Simulation summary

Positive charge carriers (holes) in As2Se2S (No. 166) was studied in r2SCAN + spin-orbit coupling (remark: The undoped crystal's own electrons and holes change the coefficient by 10 μV/K or more up to 10¹⁸ per cm³ at 600 K and up to 10¹⁹ at 900 K, and the second set's often at heavier doping and lower temperature too. Those values hang on the gap, and on giving electrons and holes the same relaxation time. r2SCAN usually makes a gap too narrow. HSE06 gives these bands a gap of 0.80 eV), where its absolute Seebeck coefficient S(T = 300 K) at doping level N = 1e+18 cm⁻³ equals 535 uV/K, its absolute Seebeck coefficient S(T = 300 K) at doping level N = 1e+19 cm⁻³ equals 346 uV/K, its absolute Seebeck coefficient S(T = 300 K) at doping level N = 1e+20 cm⁻³ equals 182 uV/K and its absolute Seebeck coefficient S(T = 300 K) at doping level N = 1e+21 cm⁻³ equals 58 uV/K.

Positive charge carriers (holes) in BiIn3S4 (No. 9) was studied in HSE06 + spin-orbit coupling, where its absolute Seebeck coefficient S(T = 300 K) at doping level N = 1e+18 cm⁻³ equals 541 uV/K, its absolute Seebeck coefficient S(T = 300 K) at doping level N = 1e+19 cm⁻³ equals 347 uV/K, its absolute Seebeck coefficient S(T = 300 K) at doping level N = 1e+20 cm⁻³ equals 181 uV/K and its absolute Seebeck coefficient S(T = 300 K) at doping level N = 1e+21 cm⁻³ equals 65 uV/K.

Electron carriers in Ba3Mg2Sb4 (No. 12) was studied in r2SCAN + spin-orbit coupling (remark: The undoped crystal's own electrons and holes change the coefficient by 10 μV/K or more up to 10²⁰ per cm³ at 300 K, up to 10²⁰ at 600 K and up to 10²⁰ at 900 K, and the second set's often at heavier doping and lower temperature too. Those values hang on the overlap, and on giving electrons and holes the same relaxation time. r2SCAN can close a real gap. HSE06 gives these bands no gap), where its absolute Seebeck coefficient S(T = 300 K) at doping level N = 1e+18 cm⁻³ equals -16 uV/K, its absolute Seebeck coefficient S(T = 300 K) at doping level N = 1e+19 cm⁻³ equals -20 uV/K, its absolute Seebeck coefficient S(T = 300 K) at doping level N = 1e+20 cm⁻³ equals -51 uV/K and its absolute Seebeck coefficient S(T = 300 K) at doping level N = 1e+21 cm⁻³ equals -11 uV/K.

Within HSE06 + spin-orbit coupling, electron carriers in ordered Hf0.5Zr0.5O2 (No. 2) is found to have an absolute Seebeck coefficient S(T = 300 K) at doping level N = 1e+18 cm⁻³ of -581 uV/K, an absolute Seebeck coefficient S(T = 300 K) at doping level N = 1e+19 cm⁻³ of -383 uV/K, an absolute Seebeck coefficient S(T = 300 K) at doping level N = 1e+20 cm⁻³ of -195 uV/K and an absolute Seebeck coefficient S(T = 300 K) at doping level N = 1e+21 cm⁻³ of -63 uV/K.

Electron carriers in La2CuAlS5 (No. 36) was studied in r2SCAN + spin-orbit coupling, where its absolute Seebeck coefficient S(T = 300 K) at doping level N = 1e+18 cm⁻³ equals -485 uV/K, its absolute Seebeck coefficient S(T = 300 K) at doping level N = 1e+19 cm⁻³ equals -290 uV/K, its absolute Seebeck coefficient S(T = 300 K) at doping level N = 1e+20 cm⁻³ equals -117 uV/K and its absolute Seebeck coefficient S(T = 300 K) at doping level N = 1e+21 cm⁻³ equals -25 uV/K.

Within r2SCAN + spin-orbit coupling, positive charge carriers (holes) in Ba2InSbS5 (No. 36) is found to have an absolute Seebeck coefficient S(T = 300 K) at doping level N = 1e+18 cm⁻³ of 555 uV/K, an absolute Seebeck coefficient S(T = 300 K) at doping level N = 1e+19 cm⁻³ of 359 uV/K, an absolute Seebeck coefficient S(T = 300 K) at doping level N = 1e+20 cm⁻³ of 177 uV/K and an absolute Seebeck coefficient S(T = 300 K) at doping level N = 1e+21 cm⁻³ of 39 uV/K.

Within HSE06 + spin-orbit coupling, positive charge carriers (holes) in pyrite-type cadmium peroxide is found to have an absolute Seebeck coefficient S(T = 300 K) at doping level N = 1e+18 cm⁻³ of 615 uV/K, an absolute Seebeck coefficient S(T = 300 K) at doping level N = 1e+19 cm⁻³ of 418 uV/K, an absolute Seebeck coefficient S(T = 300 K) at doping level N = 1e+20 cm⁻³ of 228 uV/K and an absolute Seebeck coefficient S(T = 300 K) at doping level N = 1e+21 cm⁻³ of 88 uV/K.

Electron carriers in IrTaO4 (No. 109) was studied in r2SCAN + spin-orbit coupling (remark: The undoped crystal's own electrons and holes change the coefficient by 10 μV/K or more up to 10¹⁸ per cm³ at 900 K, and the second set's often at heavier doping and lower temperature too. Those values hang on the gap, and on giving electrons and holes the same relaxation time. r2SCAN usually makes a gap too narrow. HSE06 gives these bands a gap of 2.34 eV), where its absolute Seebeck coefficient S(T = 300 K) at doping level N = 1e+18 cm⁻³ equals -616 uV/K, its absolute Seebeck coefficient S(T = 300 K) at doping level N = 1e+19 cm⁻³ equals -418 uV/K, its absolute Seebeck coefficient S(T = 300 K) at doping level N = 1e+20 cm⁻³ equals -224 uV/K and its absolute Seebeck coefficient S(T = 300 K) at doping level N = 1e+21 cm⁻³ equals -89 uV/K.

Electrons in Au2SbS2 (C2/m) was studied in HSE06 + spin-orbit coupling, where its absolute Seebeck coefficient S(T = 300 K) at doping level N = 1e+18 cm⁻³ equals -484 uV/K, its absolute Seebeck coefficient S(T = 300 K) at doping level N = 1e+19 cm⁻³ equals -286 uV/K and its absolute Seebeck coefficient S(T = 300 K) at doping level N = 1e+20 cm⁻³ equals -98 uV/K.

Positive charge carriers (holes) in LiAgV2O4F4 (No. 13) was studied in HSE06 + spin-orbit coupling (remark: The holes are so heavy that they may hop rather than move in bands, which the calculation assumes), where its absolute Seebeck coefficient S(T = 300 K) at doping level N = 1e+18 cm⁻³ equals 813 uV/K, its absolute Seebeck coefficient S(T = 300 K) at doping level N = 1e+19 cm⁻³ equals 615 uV/K, its absolute Seebeck coefficient S(T = 300 K) at doping level N = 1e+20 cm⁻³ equals 416 uV/K and its absolute Seebeck coefficient S(T = 300 K) at doping level N = 1e+21 cm⁻³ equals 217 uV/K.

Positive charge carriers (holes) in Ba2B10O17 (No. 2) was studied in HSE06 + spin-orbit coupling (remark: The holes are so heavy that they may hop rather than move in bands, which the calculation assumes), where its absolute Seebeck coefficient S(T = 300 K) at doping level N = 1e+18 cm⁻³ equals 689 uV/K, its absolute Seebeck coefficient S(T = 300 K) at doping level N = 1e+19 cm⁻³ equals 491 uV/K, its absolute Seebeck coefficient S(T = 300 K) at doping level N = 1e+20 cm⁻³ equals 294 uV/K and its absolute Seebeck coefficient S(T = 300 K) at doping level N = 1e+21 cm⁻³ equals 110 uV/K.

Electrons in Ba2TeSe5 (Cm) was studied in r2SCAN + spin-orbit coupling (remark: The undoped crystal's own electrons and holes change the coefficient by 10 μV/K or more up to 10¹⁸ per cm³ at 600 K and up to 10¹⁹ at 900 K, and the second set's often at heavier doping and lower temperature too. Those values hang on the gap, and on giving electrons and holes the same relaxation time. r2SCAN usually makes a gap too narrow. HSE06 gives these bands a gap of 0.99 eV), where its absolute Seebeck coefficient S(T = 300 K) at doping level N = 1e+18 cm⁻³ equals -407 uV/K, its absolute Seebeck coefficient S(T = 300 K) at doping level N = 1e+19 cm⁻³ equals -218 uV/K, its absolute Seebeck coefficient S(T = 300 K) at doping level N = 1e+20 cm⁻³ equals -90 uV/K and its absolute Seebeck coefficient S(T = 300 K) at doping level N = 1e+21 cm⁻³ equals -55 uV/K.

Electron carriers in ordered Hg0.5Zn0.5Te (No. 8) was studied in HSE06 + spin-orbit coupling, where its absolute Seebeck coefficient S(T = 300 K) at doping level N = 1e+18 cm⁻³ equals -159 uV/K and its absolute Seebeck coefficient S(T = 300 K) at doping level N = 1e+19 cm⁻³ equals -49 uV/K.

Within r2SCAN + spin-orbit coupling, positive charge carriers (holes) in cubic potassium hexafluorosilicate (remark: The holes are so heavy that they may hop rather than move in bands, which the calculation assumes) is found to have an absolute Seebeck coefficient S(T = 300 K) at doping level N = 1e+18 cm⁻³ of 854 uV/K, an absolute Seebeck coefficient S(T = 300 K) at doping level N = 1e+19 cm⁻³ of 655 uV/K, an absolute Seebeck coefficient S(T = 300 K) at doping level N = 1e+20 cm⁻³ of 457 uV/K and an absolute Seebeck coefficient S(T = 300 K) at doping level N = 1e+21 cm⁻³ of 259 uV/K.

Within HSE06 + spin-orbit coupling, electrons in SiTeS (P21/c) is found to have an absolute Seebeck coefficient S(T = 300 K) at doping level N = 1e+18 cm⁻³ of -585 uV/K, an absolute Seebeck coefficient S(T = 300 K) at doping level N = 1e+19 cm⁻³ of -387 uV/K, an absolute Seebeck coefficient S(T = 300 K) at doping level N = 1e+20 cm⁻³ of -196 uV/K and an absolute Seebeck coefficient S(T = 300 K) at doping level N = 1e+21 cm⁻³ of -45 uV/K.

Within r2SCAN + spin-orbit coupling, electron carriers in copper zinc silicon selenide (No. 31) is found to have an absolute Seebeck coefficient S(T = 300 K) at doping level N = 1e+18 cm⁻³ of -247 uV/K, an absolute Seebeck coefficient S(T = 300 K) at doping level N = 1e+19 cm⁻³ of -91 uV/K and an absolute Seebeck coefficient S(T = 300 K) at doping level N = 1e+20 cm⁻³ of -34 uV/K.

Within HSE06 + spin-orbit coupling, positive charge carriers (holes) in Bi3SbTe6 (No. 11) is found to have an absolute Seebeck coefficient S(T = 300 K) at doping level N = 1e+18 cm⁻³ of 513 uV/K, an absolute Seebeck coefficient S(T = 300 K) at doping level N = 1e+19 cm⁻³ of 317 uV/K and an absolute Seebeck coefficient S(T = 300 K) at doping level N = 1e+20 cm⁻³ of 138 uV/K.

Within r2SCAN + spin-orbit coupling, positive charge carriers (holes) in Sc4O4Se3 (No. 38) (remark: The undoped crystal's own electrons and holes change the coefficient by 10 μV/K or more up to 10¹⁸ per cm³ at 900 K, and the second set's often at heavier doping and lower temperature too. Those values hang on the gap, and on giving electrons and holes the same relaxation time. r2SCAN usually makes a gap too narrow. HSE06 gives these bands a gap of 1.39 eV) is found to have an absolute Seebeck coefficient S(T = 300 K) at doping level N = 1e+18 cm⁻³ of 498 uV/K, an absolute Seebeck coefficient S(T = 300 K) at doping level N = 1e+19 cm⁻³ of 311 uV/K, an absolute Seebeck coefficient S(T = 300 K) at doping level N = 1e+20 cm⁻³ of 178 uV/K and an absolute Seebeck coefficient S(T = 300 K) at doping level N = 1e+21 cm⁻³ of 40 uV/K.

Electron carriers in double perovskite calcium magnesium tungstate was studied in r2SCAN + spin-orbit coupling, where its absolute Seebeck coefficient S(T = 300 K) at doping level N = 1e+18 cm⁻³ equals -591 uV/K, its absolute Seebeck coefficient S(T = 300 K) at doping level N = 1e+19 cm⁻³ equals -395 uV/K, its absolute Seebeck coefficient S(T = 300 K) at doping level N = 1e+20 cm⁻³ equals -216 uV/K and its absolute Seebeck coefficient S(T = 300 K) at doping level N = 1e+21 cm⁻³ equals -118 uV/K.

Within HSE06 + spin-orbit coupling, electron carriers in Ag2CdSnTe2Se2 (No. 42) is found to have an absolute Seebeck coefficient S(T = 300 K) at doping level N = 1e+18 cm⁻³ of -172 uV/K, an absolute Seebeck coefficient S(T = 300 K) at doping level N = 1e+19 cm⁻³ of -61 uV/K and an absolute Seebeck coefficient S(T = 300 K) at doping level N = 1e+20 cm⁻³ of -39 uV/K.

Positive charge carriers (holes) in defect chalcopyrite cadmium gallium selenide was studied in r2SCAN + spin-orbit coupling, where its absolute Seebeck coefficient S(T = 300 K) at doping level N = 1e+18 cm⁻³ equals 508 uV/K, its absolute Seebeck coefficient S(T = 300 K) at doping level N = 1e+19 cm⁻³ equals 321 uV/K, its absolute Seebeck coefficient S(T = 300 K) at doping level N = 1e+20 cm⁻³ equals 175 uV/K and its absolute Seebeck coefficient S(T = 300 K) at doping level N = 1e+21 cm⁻³ equals 70 uV/K.

Positive charge carriers (holes) in CuAlTeS (No. 24) was studied in HSE06 + spin-orbit coupling, where its absolute Seebeck coefficient S(T = 300 K) at doping level N = 1e+18 cm⁻³ equals 425 uV/K, its absolute Seebeck coefficient S(T = 300 K) at doping level N = 1e+19 cm⁻³ equals 245 uV/K, its absolute Seebeck coefficient S(T = 300 K) at doping level N = 1e+20 cm⁻³ equals 160 uV/K and its absolute Seebeck coefficient S(T = 300 K) at doping level N = 1e+21 cm⁻³ equals 103 uV/K.

Within HSE06 + spin-orbit coupling, electron carriers in titanium(IV) carbonate (No. 14) is found to have an absolute Seebeck coefficient S(T = 300 K) at doping level N = 1e+18 cm⁻³ of -487 uV/K, an absolute Seebeck coefficient S(T = 300 K) at doping level N = 1e+19 cm⁻³ of -292 uV/K and an absolute Seebeck coefficient S(T = 300 K) at doping level N = 1e+20 cm⁻³ of -119 uV/K.

Positive charge carriers (holes) in Ca3In2As4 (No. 58) was studied in HSE06 + spin-orbit coupling, where its absolute Seebeck coefficient S(T = 300 K) at doping level N = 1e+18 cm⁻³ equals 328 uV/K, its absolute Seebeck coefficient S(T = 300 K) at doping level N = 1e+19 cm⁻³ equals 154 uV/K and its absolute Seebeck coefficient S(T = 300 K) at doping level N = 1e+20 cm⁻³ equals 59 uV/K.

Positive charge carriers (holes) in ABW-type CsAlSiO4 was studied in r2SCAN + spin-orbit coupling, where its absolute Seebeck coefficient S(T = 300 K) at doping level N = 1e+18 cm⁻³ equals 736 uV/K, its absolute Seebeck coefficient S(T = 300 K) at doping level N = 1e+19 cm⁻³ equals 538 uV/K, its absolute Seebeck coefficient S(T = 300 K) at doping level N = 1e+20 cm⁻³ equals 343 uV/K and its absolute Seebeck coefficient S(T = 300 K) at doping level N = 1e+21 cm⁻³ equals 162 uV/K.

Positive charge carriers (holes) in indium(III) bromide (No. 12) was studied in HSE06 + spin-orbit coupling, where its absolute Seebeck coefficient S(T = 300 K) at doping level N = 1e+18 cm⁻³ equals 740 uV/K, its absolute Seebeck coefficient S(T = 300 K) at doping level N = 1e+19 cm⁻³ equals 542 uV/K, its absolute Seebeck coefficient S(T = 300 K) at doping level N = 1e+20 cm⁻³ equals 345 uV/K and its absolute Seebeck coefficient S(T = 300 K) at doping level N = 1e+21 cm⁻³ equals 155 uV/K.

Electron carriers in rubidium hexachloroplumbate (No. 225) was studied in HSE06 + spin-orbit coupling, where its absolute Seebeck coefficient S(T = 300 K) at doping level N = 1e+18 cm⁻³ equals -378 uV/K, its absolute Seebeck coefficient S(T = 300 K) at doping level N = 1e+19 cm⁻³ equals -190 uV/K and its absolute Seebeck coefficient S(T = 300 K) at doping level N = 1e+20 cm⁻³ equals -58 uV/K.

Holes in BiPO4 (P21/m) was studied in r2SCAN + spin-orbit coupling, where its absolute Seebeck coefficient S(T = 300 K) at doping level N = 1e+18 cm⁻³ equals 566 uV/K, its absolute Seebeck coefficient S(T = 300 K) at doping level N = 1e+19 cm⁻³ equals 369 uV/K, its absolute Seebeck coefficient S(T = 300 K) at doping level N = 1e+20 cm⁻³ equals 184 uV/K and its absolute Seebeck coefficient S(T = 300 K) at doping level N = 1e+21 cm⁻³ equals 77 uV/K.

Within r2SCAN + spin-orbit coupling, positive charge carriers (holes) in thallium metavanadate (No. 57) is found to have an absolute Seebeck coefficient S(T = 300 K) at doping level N = 1e+18 cm⁻³ of 711 uV/K, an absolute Seebeck coefficient S(T = 300 K) at doping level N = 1e+19 cm⁻³ of 512 uV/K, an absolute Seebeck coefficient S(T = 300 K) at doping level N = 1e+20 cm⁻³ of 315 uV/K and an absolute Seebeck coefficient S(T = 300 K) at doping level N = 1e+21 cm⁻³ of 130 uV/K.

Within HSE06 + spin-orbit coupling, electron carriers in Ga2Te2S (No. 44) is found to have an absolute Seebeck coefficient S(T = 300 K) at doping level N = 1e+18 cm⁻³ of -437 uV/K, an absolute Seebeck coefficient S(T = 300 K) at doping level N = 1e+19 cm⁻³ of -246 uV/K, an absolute Seebeck coefficient S(T = 300 K) at doping level N = 1e+20 cm⁻³ of -101 uV/K and an absolute Seebeck coefficient S(T = 300 K) at doping level N = 1e+21 cm⁻³ of -50 uV/K.

Within HSE06 + spin-orbit coupling, positive charge carriers (holes) in BiInS (No. 12) is found to have an absolute Seebeck coefficient S(T = 300 K) at doping level N = 1e+18 cm⁻³ of 460 uV/K, an absolute Seebeck coefficient S(T = 300 K) at doping level N = 1e+19 cm⁻³ of 270 uV/K, an absolute Seebeck coefficient S(T = 300 K) at doping level N = 1e+20 cm⁻³ of 112 uV/K and an absolute Seebeck coefficient S(T = 300 K) at doping level N = 1e+21 cm⁻³ of 17 uV/K.

Positive charge carriers (holes) in calcium hydroxide (No. 15) was studied in r2SCAN + spin-orbit coupling, where its absolute Seebeck coefficient S(T = 300 K) at doping level N = 1e+18 cm⁻³ equals 665 uV/K, its absolute Seebeck coefficient S(T = 300 K) at doping level N = 1e+19 cm⁻³ equals 467 uV/K, its absolute Seebeck coefficient S(T = 300 K) at doping level N = 1e+20 cm⁻³ equals 276 uV/K and its absolute Seebeck coefficient S(T = 300 K) at doping level N = 1e+21 cm⁻³ equals 127 uV/K.